Computed values

Q: What does r²SCAN give for Ta2AsP3 in P1?
A: The average linear CTE at 300 K is 5.691 ppm/°C, the Grüneisen constant γ at 300 K is 1.257, the Cp (300 K) is 132.84 J/(mol K) and the entropy at 298.15 K is 147.30 J/(mol K).

Task: estimate the r²SCAN result for Li5NBr2 in Immm.
Answer: C_V,m at 50 K 42.4 J/(mol K), C_V,m at 100 K 84.8 J/(mol K), C_V,m at 200 K 137.6 J/(mol K), C_V,m at 298 K 164.0 J/(mol K), C_V,m at 600 K 188.8 J/(mol K) and C_V,m at 1000 K 195.2 J/(mol K)

Task: estimate the r²SCAN result for Y2VO4(AsO4) in I-4m2.
Answer: phonon entropy at 50 K 11 J/(mol K), phonon entropy at 100 K 53 J/(mol K), phonon entropy at 200 K 148 J/(mol K), phonon entropy at 298 K 228 J/(mol K), phonon entropy at 600 K 402 J/(mol K) and phonon entropy at 1000 K 545 J/(mol K)

Task: estimate the r²SCAN result for Al7Ga3Zn2 in P2/m.
Answer: distance to the convex hull 114 meV per atom, cohesive energy 2.94 eV atom⁻¹, DOS(E_F) 0.33 per eV per atom, γ_bare 9.5 mJ/(mol K²) and density ρ 4.41 g/cm³

Q: What does r²SCAN give for Zn4Pd5Ni in P4/mmm?
A: The distance to the convex hull is 36 meV per atom, the cohesive energy is 3.57 eV atom⁻¹, the DOS(E_F) is 0.37 per eV per atom, the γ_bare is 8.7 mJ/(mol K²) and the density ρ is 10.31 g/cm³.

Task: estimate the r²SCAN result for ZnRuNiTa in I-4m2.
Answer: distance to the convex hull 56 meV per atom, cohesive energy 5.41 eV atom⁻¹, DOS(E_F) 0.32 per eV per atom, γ_bare 2.96 mJ/(mol K²), density ρ 12.27 g/cm³ and E_form (SOC) -0.316 eV atom⁻¹

Task: estimate the r²SCAN result for CoCeSb2 in P4/nmm.
Answer: distance to the convex hull 65 meV per atom, cohesive energy 4.14 eV atom⁻¹, DOS(E_F) 1.11 per eV per atom, γ_bare 10.44 mJ/(mol K²), density ρ 7.85 g/cm³ and E_form (SOC) -0.690 eV atom⁻¹

Task: estimate the PBEsol+DMFT result for MoW in P2_1/m.
Answer: Sommerfeld parameter γ 2.512 mJ/(mol K²)